Computed values

DFT (r2SCAN) run on Be3SrO4 (space group P-62c, No. 190) finished: powder d = 0.55 pm/V, largest d with pump and harmonic polarised alike = 0.79 pm/V, Miller ratio = 0.071 pm/V
r2SCAN + spin-orbit coupling run on IrCoFeNb (space group Pmmm, No. 47) finished: spin magnetisation = 0.60 T
DFT (r2SCAN) run on CaS2C2N2 (space group C2/c, No. 15), at 300 K finished: frequency below which heat is carried in 100 nm grains (90%) = 170 cm-1
DFT (r2SCAN) run on Heusler AlPd2Sc, (110) surface plane (remark: on (110), C next to Sc, H to Pd and Sc) finished: barrier to splitting adsorbed CH4 in r2SCAN = 1.19 eV, barrier to splitting gaseous CH4 in r2SCAN = 0.925 eV, transition-state energy for splitting CH4 in r2SCAN = 0.92 eV
r2SCAN+U run on TiCrLaCaO6 (space group Pc, No. 7), at 300 K finished: frequency below which heat is carried (50%) = 63 cm-1, frequency below which heat is carried (90%) = 277 cm-1
MACE-MPA-0+D3(BJ) (machine-learned potential) run on IrSb2 (space group P21/c, No. 14), (010) surface plane, 6.6 Å film finished: surface energy = 1.4 J/m²
PBE0 run on Pb4SrTe5 (space group R-3m) finished: computed smallest direct gap = 2.100 eV
r2SCAN+DMFT at 600 K with a fixed double counting run on Co5Lu3Ca2C5 (space group P42, No. 77), double counting: fixed, bands: r2scan, kelvin: 600 finished: magnetic ions' share of the states at the poorer edge of the gap by DMFT, taken as 0 if there is no gap or a wide band sets it = 0.00 %
DFT (PBEsol) run on Ti3Pd5 (space group P4/mmm), (112) surface finished: work function = 4.1 eV
DFT (r2SCAN) run on TlCuSc2S4 (space group Cmcm) finished: computed least direct gap with spin-orbit coupling = 0.88 eV
DFT (r2SCAN) run on ZnPdMg (space group Cmcm, No. 63) (remark: metallic, and in good metals electrons carry most of the heat) finished: bulk over shear modulus = 2.45, longitudinal sound speed = 4.67 km/s, transverse sound speed = 2.40 km/s, mean sound speed = 2.69 km/s, Debye temperature = 323 K, minimum lattice thermal conductivity = 0.86 W/(m K)
r2SCAN+rVV10 run on C5H5CuIN3O (space group C2/c, No. 15) finished: electron effective mass = 11.00 electron masses
r2SCAN+rVV10 run on Fr2HgTe2 (space group C2/m) finished: electrons per atom (filled shells, Hg 5d) = 9.9, band centre from the valence band top (filled shells, Hg 5d) = -6.76 eV, electrons per atom (filled shells, Te 5s) = 1.9, band centre from the valence band top (filled shells, Te 5s) = -9.96 eV, electrons per atom (filled shells, Te 5p) = 5.0, band centre from the valence band top (filled shells, Te 5p) = -1.02 eV
DFT (r2SCAN) run on IrNi2Co (space group Cm, No. 8) finished: states at Fermi level with spin-orbit coupling = 1.07 per eV per atom, cohesive energy with spin-orbit coupling = 5.02 eV/atom
DFT (r2SCAN) run on W3Sc2Si4 (space group Pnma, No. 62) finished: volume = 15 Å³ per atom
DFT (r2SCAN) run on Sc6CoTe2 (space group P-62m), (10-10) surface (remark: on (10−10), next to Sc) finished: barrier to splitting adsorbed CH4 in r2SCAN = 0.64 eV, barrier to splitting gaseous CH4 in r2SCAN = 0.513 eV, energy of CH4's fragments side by side in r2SCAN = -1.51 eV, transition-state energy for splitting CH4 in r2SCAN = 0.51 eV
DFT (LDA) run on Mo3Zr2C5 (space group P-6m2, No. 187) finished: volume = 11 Å³ per atom
DFT (PBEsol) run on KRbCl2F12 (space group R-3, No. 148), -2% biaxial strain in the (11-20) plane (remark: doubtful) finished: electron effective mass = 2.81 electron masses
DFT (r2SCAN) run on Ga9Co2Ba (space group P6/mmm, No. 191) finished: elastic constant (C11) = 163 GPa, elastic constant (C12) = 60.3 GPa, elastic constant (C13) = 43.1 GPa, elastic constant (C33) = 154 GPa, elastic constant (C44) = 62.6 GPa
HSE12s+SOC run on In2Zn (space group I4/mcm, No. 140) finished: volume = 23 Å³ per atom
DFT (r2SCAN) run on Al2Zn15Sr2 (space group R-3m, No. 166) finished: volume = 17 Å³ per atom
perturbation theory (r2SCAN+U) run on Cu4Tl3KO4 (space group Cm, No. 8), temperature: 300, bands: hse06, carriers: holes, doping: 19 finished: electronic permittivity, as AMSET was given it = 6.3
r2SCAN+rVV10 shifted to the HSE06 gap run on FrDyCdSe3 (space group Cmcm) finished: refractive index at long wavelengths = 2.33, electronic permittivity = 5.42, refractive index at 589 nm = 2.47, birefringence at long wavelengths = 0.119, birefringence at 589 nm = 0.156, Abbe number = 11
DFT (PBEsol) run on Ag2Ca (space group Imma, No. 74) finished: lowest optical phonon at the zone centre (negative if imaginary) = 56.93 cm⁻¹